Computed values

rhombohedral InGeSe (R-3m), at 300 K | r²SCAN+rVV10 | frequency below which heat is carried (50%) 47 cm-1 | frequency below which heat is carried (90%) 95 cm-1